Computed values

Task: estimate the r²SCAN result for Y3Rb2BO4N2 (P6_3/mmc).
Answer: conventional cell volume 386.2 Å³ and number of formula units Z 2

Task: estimate the r²SCAN result for Zr3ScC3Cl2 (P3m1).
Answer: conventional cell volume 144.5 Å³ and number of atoms in the cell 9